DFT results

Al1 As1 Ga2 N2 [P3m1, #156], keeping the Ga<sub>2</sub>AlN<sub>2</sub>P lattice
functional: HSE06
N(E) within ~0.4 eV of E<sub>F</sub>: 0.077 states/eV per atom

Nb3 O6 V1 [P6<sub>3</sub>22, #182]
functional: r²SCAN
remark: doubtful: the average over energy may be far from the value at the Fermi level itself, and can even change the other way
N(E) within ~0.4 eV of E<sub>F</sub>: 0.064 states/eV per atom

Ga1 Ge3 Ir4 Y2 [P-4m2, #115], neutral Ga-on-Ir antisite (site 2 of 3), supercell of 30 atoms
functional: HISS
N(E) within ~0.4 eV of E<sub>F</sub>: 0.390 states/eV per atom

Y2Pt2Bi [P4/mbm], Lu substituting for Y, 1 in 12
functional: SOGGA
remark: doubtful
N(E) within ~0.4 eV of E<sub>F</sub>: 0.408 states/eV per atom

Al2 Au10 Sr1 [P-1, #2], Pt substitutional on Au (next to 2 Al, 7 Au and 1 Sr), on 1 of 20 sublattice sites
functional: PBEsol
N(E) within ~0.4 eV of E<sub>F</sub>: 0.270 states/eV per atom

Hf1 In1 Nb3 Pt1 [P1, #1]
functional: r²SCAN+SOC
N(E) within ~0.4 eV of E<sub>F</sub>: 0.780 states/eV per atom

ZrTaIrSi2 [F222]
functional: MGGAC
N(E) within ~0.4 eV of E<sub>F</sub>: 0.806 states/eV per atom

ordered ZrWAl<sub>0.75</sub>Ga<sub>0.25</sub> [Amm2, #38]
functional: SOGGA11
N(E) within ~0.4 eV of E<sub>F</sub>: 0.548 states/eV per atom